| crystal | space group | functional | remark | magnetic moment [μB/atom] |
|---|---|---|---|---|
| monoclinic Ba12FeSi3S20 | Pm, monoclinic | r2SCAN+rVV10 | - | 0.00 |
| SrErF5 | P21/c | r2SCAN+rVV10 | 4f moments left out | 0.00 |
| orthorhombic Ba2MnCo3Sb4 | C222, orthorhombic | r²SCAN | doubtful: it relaxed to a cell whose proportions differ from the given one's by over 8% | 0.85 |
| tetragonal Eu5Pb3 | I4/mcm, tetragonal | r²SCAN | - | 0.00 |
| Sr2ZnCoO4 | P21/m | r2SCAN+U | - | 0.00 |
| rhombohedral PbCd2NpO6 | R3, rhombohedral | r²SCAN | - | 0.00 |
| YHfNi | Cmcm | r²SCAN | - | 0.00 |
| monoclinic La2Ag2Zn | C2/m, monoclinic | r²SCAN | - | 0.04 |
| orthorhombic Ti6InBi | Amm2, orthorhombic | r²SCAN | - | 0.00 |
| tetragonal UAu2Si2 | P4/nmm, tetragonal | HSE06 | not the ground state | 0.60 |
| triclinic TlIn2TiI6 | P1, triclinic | r2SCAN+U+rVV10 | - | 0.10 |
| orthorhombic PdGaS3 | Pbam, orthorhombic | r2SCAN+rVV10 | - | 0.00 |